{"formula": "monoclinic WMo2S2Se4", "sg": "Cm", "case": "uniaxial ε_[010] = +2.4%, ε⊥ = 0", "xc": "GFN1-xTB (tight binding)", "theoretical Eg (direct) [eV]": 1.358}
{"formula": "tetragonal ordered Ba0.5Sr0.5Au", "sg": "P4/mmm", "xc": "HSE12s+SOC", "volume per atom [Å³/atom]": 30.2}
{"formula": "triclinic C12H14N4O3", "sg": "P-1", "xc": "r2SCAN+rVV10 shifted to the HSE06 gap", "direct-transition absorption onset at α = 1 × 10⁴ cm⁻¹ [eV]": 4.88, "theoretical absorption onset relative to the band gap [eV]": 0.03, "direct-transition absorption onset at α = 10 × 10⁴ cm⁻¹ [eV]": 4.88, "linear absorption coefficient (direct transitions, 589 nm) [per μm]": 0.00, "ideal solar cell efficiency η (thickness L = 0.5 μm, direct absorption) [%]": 0.0}
{"formula": "hexagonal Sc2SbTe", "sg": "P63/mmc", "case": "gap: HSE06", "xc": "r2SCAN, with independent particles", "absorber thickness for OD = 3 at λ = 193 nm [nm]": 53, "Re(ñ) of the film at 193 nm": 1.73, "Im(ñ) of the film at 193 nm": 2.01}
{"formula": "orthorhombic Li(NH3)I", "sg": "Cmc21", "case": "electron carriers", "xc": "HSE06+SOC", "S (900 K, doping 1e+18 cm⁻³) [uV/K]": -515, "S (900 K, doping 1e+19 cm⁻³) [uV/K]": -319, "S (900 K, doping 1e+20 cm⁻³) [uV/K]": -141}
{"formula": "cubic PaRu3H", "sg": "Pm-3m", "xc": "r2SCAN", "volume-specific absorption cross-section σ_abs/V of a small sphere in H₂O (400–700 nm) [μm²/μm³]": 14, "volume-specific absorption cross-section σ_abs/V of a small sphere in H₂O (700–1350 nm) [μm²/μm³]": 3.9}
{"formula": "orthorhombic NaAl5Ti2O12", "sg": "Pbam", "xc": "r2SCAN", "absolute value of eQV_zz/h at the titanium nucleus [MHz]": 8.80, "highest nuclear quadrupole resonance frequency of titanium [MHz]": 1.88}
{"formula": "cubic ordered Cd0.25Zn0.75S", "sg": "P-43m", "case": "temp. 300 K", "xc": "r2SCAN", "heat-carrier mean free path (median) [nm]": 230, "median group speed of heat-conducting phonon modes [km/s]": 2.6, "median lifetime of heat-carrying phonons [ps]": 85}
{"formula": "Bi2O2Se", "sg": "C2/c", "case": "O vacancy", "xc": "HSE06", "remark": "further charges may be stable", "(+2/0) CTL above the VBM [eV]": 1.48, "(+2/0) CTL below the CBM [eV]": 0.13}
{"formula": "Ru2NbSn", "sg": "I4/mmm", "xc": "r2SCAN", "theoretical band gap including spin-orbit coupling [eV]": 0.00}
{"formula": "orthorhombic Ba5Ag6", "sg": "Cmmm", "xc": "r2SCAN", "bare conduction-electron plasma energy Ep [eV]": 2.80, "smallest eigenvalue of the unscreened plasma frequency tensor [eV]": 2.18, "energy of the lowest plasmon mode [eV]": 7.51, "localised surface plasmon Q factor (−ε1/ε2) for 633 nm light": 0.49, "solar absorptance of an opaque sample [%]": 42, "T_lum (film thickness 10 nm) [%]": 44}
{"formula": "orthorhombic Na3BiSe3", "sg": "Pnma", "xc": "r2SCAN+rVV10", "density ρ [g/cm3]": 4.62, "energy relative to the most stable decomposition products [meV/atom]": 69, "atomization energy per atom [eV atom⁻¹]": 2.97}